Computed values

monoclinic BaSrCa$_{4}$P$_{4}$ (#12) by HSE06 -> shortest Sr–neighbor distance in the first coordination shell 3.333 Å, longest Sr–X distance (X = first-shell neighbor) 3.337 Å